Computed values

perovskite LuGaO$_{3}$ | SevenNet-l3i5 (machine-learned potential) | volume of the unit cell 218.6 Å³ | number of formula units Z 4 | volume per atom 10.93 Å³
K2NbSbO6 (Fm-3m) | vdW-DF3-opt1 | unit cell volume 504.4 Å³ | number of atoms in the cell 40
MgZnHf$_{2}$O$_{6}$ (R3, rhombohedral) | DFT-PBE | unit cell volume (hexagonal axes, 30 atoms) 353.6 Å³
NbV$_{3}$C$_{4}$ (Pmm2, orthorhombic) | DFT-HSE06 | unit cell volume (8 atoms) 94.02 Å³ | volume per atom 11.75 Å³
Ti$_{2}$BiSb$_{3}$ (Fmm2, orthorhombic) | vdW-DF | unit cell volume (24 atoms) 586.1 Å³
Re13Fe3 (Amm2) | DFT-PBEsol | unit-cell volume (Z = 2) 443.4 Å³
LaEuIr$_{4}$ (F-43m, cubic) | DFT-r2SCAN | unit cell volume (Z = 4) 450.5 Å³ | volume per atom 18.77 Å³
Ag$_{2}$MgGeS$_{4}$ (Aem2, orthorhombic) | MACE-MPA-0+D3(BJ) (machine-learned potential) | cell volume V 704.9 Å³ | number of formula units Z 4
Sr$_{2}$InSbTe$_{5}$ (Cmc2$_{1}$, orthorhombic) | r²SCAN+rVV10 | volume of the conventional unit cell (36 atoms) 1222 Å³
La$_{3}$Mg$_{2}$Ag (P4/mmm, tetragonal) | DFT-r2SCAN | unit cell volume (6 atoms) 180.9 Å³
Fe$_{3}$Co$_{2}$Pt (P4/mmm, tetragonal) | SevenNet-0 (machine-learned potential) | cell volume V 73.06 Å³ | number of atoms in the cell 6
Zr$_{2}$AlSi$_{2}$ (Immm, orthorhombic) | DFT-r2SCAN | cell volume V 171.7 Å³ | number of atoms in the cell 10 | volume per atom 17.17 Å³
Sc3Ru2Al (P4/mmm) | PET-OMAD-S (machine-learned potential) | unit cell volume 101.5 Å³ | number of formula units Z 1 | volume per atom 16.92 Å³
WFe (Cmmm, orthorhombic) | EAM (force field) | conventional cell volume 55.31 Å³ | number of formula units Z 2
CuIr (P-3m1) | MACE-MPA-0 (machine-learned potential) | cell volume (8 atoms) 107.7 Å³
Tl$_{2}$SeBr$_{4}$Cl$_{2}$ (I4/mmm, tetragonal) | HSEsol | cell volume 517.7 Å³ | number of formula units Z 2 | volume per atom 28.76 Å³
hexagonal MnTe | DFT-PBE | unit cell volume (4 atoms) 93.81 Å³
La$_{2}$Br$_{4}$ICl (Amm2, orthorhombic) | r²SCAN+D4 | unit cell volume (16 atoms) 518.9 Å³
Zr$_{2}$TeO$_{6}$ (P2$_{1}$/c, monoclinic) | DFT-r2SCAN | unit-cell volume (36 atoms) 458.6 Å³
K$_{2}$YAgBr$_{6}$ (Fm-3m, cubic) | DFT-PBEsol | unit cell volume (40 atoms) 1336 Å³
Zr$_{2}$NiRhCu$_{2}$In$_{2}$ (P-4m2, tetragonal) | DFT-r2SCAN | unit-cell volume (8 atoms) 130.4 Å³ | volume per atom 16.30 Å³
Sc2OsAu (Fm-3m) | DFT-r2SCAN | conventional cell volume (Z = 4) 282.9 Å³
In$_{2}$AlNAs$_{2}$ (P3m1, trigonal) | DFT-HSE06 | conventional cell volume 130.6 Å³ | number of formula units Z 1 | volume per atom 21.77 Å³
InAlN2 (Pmc21) | DFT-r2SCAN | volume of the conventional unit cell 102.1 Å³ | number of formula units Z 2
β-SrBr2 (Fm-3m) | DFT-r2SCAN | cell volume V (12 atoms) 405.6 Å³
Al$_{5}$P$_{2}$AsSb$_{2}$ (Imm2, orthorhombic) | DFT-r2SCAN | unit cell volume 486.1 Å³ | number of atoms in the cell 20
SiGe$_{2}$ (Imm2, orthorhombic) | DFT-HSE06 | unit-cell volume (Z = 4) 262.6 Å³
Pb$_{2}$Re$_{2}$O$_{7}$ (Fd-3m, cubic) | DFT-r2SCAN | cell volume (Z = 8) 1169 Å³
Pt$_{5}$Au (P4/mmm, tetragonal) | vdW-DF-C09 | volume of the unit cell 92.79 Å³ | number of formula units Z 1
Al$_{2}$BPAs$_{2}$ (I-4m2, tetragonal) | MACE-MPA-0+D3(BJ) (machine-learned potential) | unit-cell volume 226.3 Å³ | number of atoms in the cell 12 | volume per atom 18.86 Å³
CrFe$_{2}$Pd$_{2}$ (Fmmm, orthorhombic) | DFT-PBEsol (remark: doubtful) | cell volume V 250.0 Å³ | number of atoms in the cell 20
LiBiHf$_{2}$O$_{6}$ (C2/m, monoclinic) | MACE-MPA-0+D3(BJ) (machine-learned potential) | conventional cell volume 305.2 Å³ | number of atoms in the cell 20